[rVV10] NiCO₅ [P1], spins parallel: net magnetic moment μ = 0.29 Bohr magnetons per atom
[r2SCAN shifted to the HSE06 gap] K₂(H₃PO₄)(SeO₄) [Pc]: long-wavelength index of refraction = 1.55, optical permittivity ε_opt = 2.40, index of refraction n for 589 nm light = 1.56, Δn (long-wavelength limit) = 0.042, birefringence at 589 nm = 0.043, V-number = 69
[r²SCAN] Au₆Ge₂Sb [C2/m]: partial DOS of Au 5d states at EF per eV and Au atom = 0.098, partial DOS of Ge 4s states at EF per eV and Ge atom = 0.079, partial DOS of Ge 4p states at EF per eV and Ge atom = 0.47, partial DOS of Sb 5s states at EF per eV and Sb atom = 0.044, partial DOS of Sb 5p states at EF per eV and Sb atom = 0.56
[r²SCAN] Mn₂Rh₃Pt₃ [Pmmm]: partial DOS of Mn 3d states at EF per eV and Mn atom = 0.30, partial DOS of Rh 4d states at EF per eV and Rh atom = 0.91, partial DOS of Pt 5d states at EF per eV and Pt atom = 0.48
[r²SCAN] MgGa₂Sn₂ [P4/mbm]: DOS at EF with SOC = 0.39 per eV per atom
[r2SCAN+rVV10] Na₂CeInSe₄ [P2/m]: main component Vzz of the EFG tensor at In = 2.29 ×10²¹ V/m², EFG asymmetry parameter η at the In site = 0.76, unsigned quadrupole coupling constant (QCC) of In = 42.8 MHz, maximum indium nuclear quadrupole resonance (NQR) frequency = 6.79 MHz
[r²SCAN] Zr₃Ni₂RhZn₃ [P-62m]: shear modulus = 46.3 GPa, modulus of elasticity = 126 GPa, Poisson ratio (ν) = 0.36, D_calc = 8.06 g/cm³, bulk modulus B = 143 GPa, universal anisotropy index (5G_V/GR + KV/KR − 6) = 0.70
[r²SCAN] YMnCoB₂ [I-4m2]: Y 4d orbital occupancy per atom = 2.0, occupied Y 4d band centre relative to EF = -3.03 eV, Mn 3d orbital occupancy per atom = 5.7, occupied Mn 3d band centre relative to EF = -2.53 eV, Co 3d orbital occupancy per atom = 7.8, occupied Co 3d band centre relative to EF = -2.19 eV